DFT results

| Crystal | Symmetry | System | Method | Volume [Å³/atom] |
|---|---|---|---|---|
| Y8Cu7MgO20 | P1 | - | r2SCAN | 13.1 |
| Pb3ZnSnS5 | R3m | - | AM05 | 23.7 |
| Sr4Hf3RuO12 | P4/mmm | - | r2SCAN | 13.5 |
| Ca5Mg4Al | P4/mmm | - | r2SCAN | 30.1 |
| Zr8Zn2GaPd | P422 | - | r2SCAN | 20.1 |
| W6Mo | I4/mmm | - | PET-MAD-S 1.6 (machine-learned potential) | 15.9 |
| PtNi5 | P-6m2 | under biaxial strain of +0.75% in the (0001) plane | PET-OMat-S (machine-learned potential) | 12.0 |
| NdMnAsO | P4/nmm | - | r2SCAN | 18.5 |
| LaN2 | C2/c | - | HSE06 | 14.5 |
| CsNBr | P-3m1 | - | r2SCAN+rVV10 | 39.1 |
| Co3Ni8 | C2/m | - | r2SCAN | 10.6 |
| PtIn2GeO6 | R3 | +2.4% uniaxial strain along [0001] | vdW-DF2 | 14.0 |